{"compound": "cubic Rb2CaVF6", "space_group": "Fm-3m", "method": "r2SCAN+SOC", "m_orb(V) for M ∥ c [μ_B]": -0.025, "mL(V) with spins along the a direction [μ_B]": -0.025}
{"compound": "cubic V6NiGe", "space_group": "Pm-3", "method": "r2SCAN+SOC", "mL(V) with spins along the a direction [μ_B]": -0.005, "mL(Ni) with spins along the a direction [μ_B]": 0.021}
{"compound": "tetragonal Hf3CoNi2", "space_group": "P4/mmm", "method": "r2SCAN+SOC", "m_orb(Co) for M ∥ c [μ_B]": 0.062, "m_orb(Ni) for M ∥ c [μ_B]": 0.004, "mL(Co) with spins along the a direction [μ_B]": 0.065}
{"compound": "Zr3Fe2Zn3", "space_group": "P-62m", "method": "r2SCAN+SOC", "mL(Fe) with spins along the a direction [μ_B]": 0.045}
{"compound": "tetragonal TaNiIrAl", "space_group": "I-4m2", "method": "r2SCAN+SOC", "m_orb(Ni) for M ∥ c [μ_B]": 0.047, "mL(Ta) with spins along the a direction [μ_B]": -0.015, "mL(Ni) with spins along the a direction [μ_B]": 0.034}
{"compound": "rhombohedral CrMoF6", "space_group": "R-3", "method": "r2SCAN+SOC", "m_orb(Cr) for M ∥ c [μ_B]": -0.025, "m_orb(Mo) for M ∥ c [μ_B]": -0.072}
{"compound": "orthorhombic NbMnCoIr", "space_group": "Pmmm", "method": "r2SCAN+SOC", "Co orbital magnetic moment (spin quantization axis along b) [μ_B]": 0.051}
{"compound": "rhombohedral ZrNi9In2", "space_group": "R-3m", "method": "r2SCAN+SOC", "m_orb(Zr) for M ∥ c [μ_B]": -0.003, "mL(Zr) with spins along the a direction [μ_B]": -0.003}
{"compound": "Mn2Rh6B", "space_group": "Fm-3m", "method": "r2SCAN+SOC", "mL(Rh) with spins along the a direction [μ_B]": -0.007}
{"compound": "Fe2PtGe", "space_group": "P4/mmm", "method": "r2SCAN+SOC", "m_orb(Pt) for M ∥ c [μ_B]": -0.001, "mL(Pt) with spins along the a direction [μ_B]": 0.040}
{"compound": "monoclinic CrSnF4", "space_group": "C2/c", "method": "r2SCAN+SOC", "Cr orbital magnetic moment (spin quantization axis along b) [μ_B]": -0.017}
{"compound": "monoclinic Cu2PdF8", "space_group": "C2/m", "method": "r2SCAN+SOC", "mL(Cu) with the spin axis along [−0.42 0 1] [μ_B]": 0.026, "mL(Cu) with the spin axis along [0.77 0 1] [μ_B]": 0.045}
{"compound": "cubic VCrRuSi", "space_group": "F-43m", "method": "r2SCAN+SOC", "mL(V) with spins along the a direction [μ_B]": -0.007, "mL(Cr) with spins along the a direction [μ_B]": 0.014, "mL(Ru) with spins along the a direction [μ_B]": 0.012}
{"compound": "tetragonal Hf3Mn2Au", "space_group": "P4/mmm", "method": "r2SCAN+SOC", "m_orb(Mn) for M ∥ c [μ_B]": -0.036, "mL(Mn) with spins along the a direction [μ_B]": -0.027}
{"compound": "monoclinic NaV2O4", "space_group": "C2/c", "method": "r2SCAN+SOC", "mL(V) with the spin axis along [−0.03 0 1] [μ_B]": -0.026, "V orbital magnetic moment (spin quantization axis along b) [μ_B]": -0.023}
{"compound": "VNiGe", "space_group": "Pnma", "method": "r2SCAN+SOC", "V orbital magnetic moment (spin quantization axis along b) [μ_B]": -0.012, "Ni orbital magnetic moment (spin quantization axis along b) [μ_B]": 0.006, "mL(Ni) with spins along the a direction [μ_B]": 0.001}
{"compound": "TaCo", "space_group": "Pnma", "method": "r2SCAN+SOC", "Co orbital magnetic moment (spin quantization axis along b) [μ_B]": 0.071, "mL(Ta) with spins along the a direction [μ_B]": -0.005, "mL(Co) with spins along the a direction [μ_B]": 0.055}
{"compound": "tetragonal Sr2CoN", "space_group": "P4/mmm", "method": "r2SCAN+SOC", "mL(Co) with spins along the a direction [μ_B]": 0.056}
{"compound": "tetragonal SrFeCoGe2", "space_group": "I-4m2", "method": "r2SCAN+SOC", "Fe orbital magnetic moment (spin quantization axis along [1 −1 0]) [μ_B]": 0.070, "Co orbital magnetic moment (spin quantization axis along [1 −1 0]) [μ_B]": 0.067, "m_orb(Co) for M ∥ c [μ_B]": 0.078}
{"compound": "tetragonal Hf3Fe2Ir", "space_group": "P4/mmm", "method": "r2SCAN+SOC", "m_orb(Fe) for M ∥ c [μ_B]": 0.027}
{"compound": "monoclinic Pd5Au", "space_group": "C2/m", "method": "r2SCAN+SOC", "Au orbital magnetic moment (spin quantization axis along b) [μ_B]": 0.029}
{"compound": "rhombohedral NiPd", "space_group": "R-3m", "method": "r2SCAN+SOC", "m_orb(Ni) for M ∥ c [μ_B]": 0.062, "m_orb(Pd) for M ∥ c [μ_B]": 0.012, "mL(Ni) with spins along the a direction [μ_B]": 0.064}
{"compound": "tetragonal Hf2VAuC", "space_group": "P4/mmm", "method": "r2SCAN+SOC", "V orbital magnetic moment (spin quantization axis along b) [μ_B]": -0.059, "m_orb(V) for M ∥ c [μ_B]": -0.061}
{"compound": "AcMn3Cr4O12", "space_group": "Im-3", "method": "r2SCAN+SOC", "mL(Mn) with spins along the a direction [μ_B]": -0.010, "mL(Cr) with spins along the a direction [μ_B]": -0.023}
{"compound": "tetragonal Sc4FeIr3", "space_group": "I4/mmm", "method": "r2SCAN+SOC", "Fe orbital magnetic moment (spin quantization axis along [110]) [μ_B]": 0.055}
{"compound": "tetragonal MnNiPdAl", "space_group": "I-4m2", "method": "r2SCAN+SOC", "m_orb(Ni) for M ∥ c [μ_B]": 0.039, "m_orb(Pd) for M ∥ c [μ_B]": 0.021, "mL(Ni) with spins along the a direction [μ_B]": 0.028}
{"compound": "cubic Pd7Pt", "space_group": "Fm-3m", "method": "r2SCAN+SOC", "mL(Pt) with spins along the a direction [μ_B]": 0.200}
{"compound": "CrCoPt2", "space_group": "I4/mmm", "method": "r2SCAN+SOC", "m_orb(Cr) for M ∥ c [μ_B]": 0.023, "m_orb(Co) for M ∥ c [μ_B]": 0.081, "Cr orbital magnetic moment (spin quantization axis along [110]) [μ_B]": 0.043, "Co orbital magnetic moment (spin quantization axis along [110]) [μ_B]": 0.059}
{"compound": "hexagonal Nb2V3Fe", "space_group": "P63/mmc", "method": "r2SCAN+SOC", "m_orb(Nb) for M ∥ c [μ_B]": -0.002, "m_orb(V) for M ∥ c [μ_B]": -0.003, "mL(Nb) with spins along the a direction [μ_B]": 0.003, "mL(V) with spins along the a direction [μ_B]": -0.005}
{"compound": "hexagonal FeCoP", "space_group": "P-62m", "method": "r2SCAN+SOC", "m_orb(Co) for M ∥ c [μ_B]": -0.007, "mL(Co) with spins along the a direction [μ_B]": 0.001}
{"compound": "hexagonal TiFeSi", "space_group": "P-62m", "method": "r2SCAN+SOC", "m_orb(Ti) for M ∥ c [μ_B]": 0.000}
{"compound": "full-Heusler Rh2MnSb", "space_group": "Fm-3m", "method": "r2SCAN+SOC", "mL(Rh) with spins along the a direction [μ_B]": 0.037, "mL(Mn) with spins along the a direction [μ_B]": 0.016}